Computed values

Formula; Theory; Base-10 logarithm of the areal density of islands in cm⁻²; Fraction of the seed layer still exposed at 1 ML [%]
Au overlayer formed on −2%-strained Pd(100) at T = 320 K and F = 0.5 ML s⁻¹; PBE barriers and bonds in kinetic Monte Carlo; 12.77; 5.22